Simulation summary

MACE-MPA-0 (machine-learned potential) run on ZnCaOS [P6_3mc, #186] finished: G_Hill = 34.38 GPa, E_VRH = 88.68 GPa, single-crystal elastic constant C11 = 124.5 GPa, single-crystal elastic constant C12 = 51.92 GPa, single-crystal elastic constant C13 = 46.35 GPa, single-crystal elastic constant C33 = 99.56 GPa
MACE-MPA-0 (machine-learned potential) run on AgGeP2 [I-42d, #122] finished: G_Hill = 19.95 GPa, E_VRH = 53.88 GPa, single-crystal elastic constant C11 = 76.97 GPa, single-crystal elastic constant C12 = 58.35 GPa, single-crystal elastic constant C13 = 49.26 GPa, single-crystal elastic constant C33 = 74.66 GPa
PBEsol run on CuIn3N2S2 [P-4m2] finished: G_Hill = 35.89 GPa, E_VRH = 96.32 GPa, single-crystal elastic constant C11 = 163.6 GPa, single-crystal elastic constant C12 = 57.60 GPa, single-crystal elastic constant C13 = 86.97 GPa, single-crystal elastic constant C33 = 125.0 GPa
PBEsol run on defect chalcopyrite Ga2MgSe4 finished: G_Hill = 19.11 GPa, E_VRH = 48.63 GPa, single-crystal elastic constant C11 = 50.96 GPa, single-crystal elastic constant C12 = 22.06 GPa, single-crystal elastic constant C13 = 31.03 GPa, single-crystal elastic constant C33 = 52.13 GPa
MACE-MPA-0 (machine-learned potential) run on BaAl2As2 [R-3m] finished: G_Hill = 30.71 GPa, E_VRH = 77.23 GPa, single-crystal elastic constant C11 = 92.46 GPa, single-crystal elastic constant C12 = 23.71 GPa, single-crystal elastic constant C13 = 37.86 GPa, single-crystal elastic constant C33 = 95.62 GPa
PET-OMat-S (machine-learned potential) run on Ru4NbTi3 [P4/mmm, #123] finished: G_Hill = 95.41 GPa, E_VRH = 248.8 GPa, single-crystal elastic constant C11 = 364.3 GPa, single-crystal elastic constant C12 = 118.8 GPa, single-crystal elastic constant C13 = 148.2 GPa, single-crystal elastic constant C33 = 347.0 GPa
PET-OMAD-S (machine-learned potential) run on MgSc2In [Cmcm] finished: G_Hill = 30.91 GPa, E_VRH = 78.94 GPa, Poisson's ratio (Hill) = 0.277, longitudinal wave speed cL in a polycrystal = 4.794 km s⁻¹, vt (polycrystal) = 2.662 km s⁻¹, Debye temperature from elastic constants = 316.0 K
AM05 run on GaYF6 [Fm-3m, #225] finished: G_Hill = 35.72 GPa, E_VRH = 94.49 GPa, single-crystal elastic constant C11 = 231.3 GPa, single-crystal elastic constant C12 = 17.65 GPa, single-crystal elastic constant C44 = 13.43 GPa